Calculated properties

- monoclinic Ba$_{2}$BiTaO$_{6}$: r²SCAN unit cell volume 315.4 Å³, number of atoms in the cell 20
- HfZr$_{3}$Pt$_{4}$Al$_{2}$Bi$_{2}$ in C2: r²SCAN unit-cell volume 512.5 Å³, number of formula units Z 2
- Cs2NaInBr6 in Fm-3m: PET-MAD-S 1.6+D3(BJ) (machine-learned potential) cell volume 1347 Å³, number of formula units Z 4
- Si$_{6}$GeSn$_{5}$ in P3m1: MS2 volume of the unit cell (12 atoms) 311.7 Å³, volume per atom 25.97 Å³
- YAuAgAl in F-43m: r²SCAN volume of the unit cell (Z = 4) 312.5 Å³, volume per atom 19.53 Å³
- NbMoRuPt in Pmmm: PET-MAD-S 1.6 (machine-learned potential) conventional cell volume (Z = 1) 61.24 Å³
- Hg5SSeTe3 in R3m: r²SCAN cell volume (hexagonal axes) 973.7 Å³, number of formula units Z 3
- Mg$_{2}$Rh$_{4}$AlSi in P4/mmm: r²SCAN volume of the conventional unit cell (8 atoms) 107.5 Å³
- CsKV$_{2}$N$_{4}$ in I-4m2: WC unit cell volume 281.7 Å³, number of formula units Z 2, volume per atom 17.61 Å³
- Pt$_{2}$TeSe$_{4}$ in Pm: r2SCAN+rVV10 unit-cell volume (42 atoms) 941.6 Å³
- Th$_{2}$Sb$_{2}$AsSe in P4mm: PBEsol conventional cell volume (6 atoms) 154.3 Å³, volume per atom 25.72 Å³
- CuNiF$_{6}$ in R-3: r2SCAN+U+rVV10 unit cell volume (hexagonal axes) 260.6 Å³, number of atoms in the cell 24, volume per atom 10.86 Å³
- Hf$_{3}$RuPd$_{2}$ in P4/mmm: PET-OMat-S (machine-learned potential) cell volume V (6 atoms) 107.6 Å³
- BaCoO$_{2}$ in P3$_{1}$21: vdW-DF2 cell volume 214.0 Å³, number of formula units Z 3, volume per atom 17.84 Å³
- Li$_{6}$AsSb in P-6m2: PET-OMat-S+D3(BJ) (machine-learned potential) volume of the unit cell 132.1 Å³, number of atoms in the cell 8
- Pb$_{2}$Mg$_{6}$Se$_{4}$Te$_{3}$S in Fmm2: CHGNet 0.3.0 (machine-learned potential) cell volume V 2035 Å³, number of atoms in the cell 64
- Al$_{5}$P$_{2}$AsSb$_{2}$ in R3m: MACE-MPA-0 (machine-learned potential) unit cell volume (hexagonal axes) 733.1 Å³, number of formula units Z 3
- cubic CdO$_{2}$ in Pa-3: r²SCAN unit-cell volume (Z = 4) 150.0 Å³, volume per atom 12.50 Å³
- PbSnCO in R3m: rev-vdW-DF2 volume of the conventional unit cell (hexagonal axes, Z = 3) 230.2 Å³
- Cd$_{8}$S$_{2}$Se$_{3}$Te$_{3}$ in Pm: PBE unit cell volume 498.3 Å³, number of atoms in the cell 16
- NaB$_{15}$ in Imma: PBE0 cell volume V (64 atoms) 500.5 Å³
- Cd$_{4}$HgSe$_{5}$ in I4/mmm: GAM volume of the unit cell 520.6 Å³, number of formula units Z 2
- BaLa$_{3}$Pd in I4mm: PET-OMat-S (machine-learned potential) conventional cell volume (10 atoms) 401.0 Å³
- CaZn$_{2}$P$_{2}$ in P-3m1: LAK cell volume V 97.80 Å³, number of formula units Z 1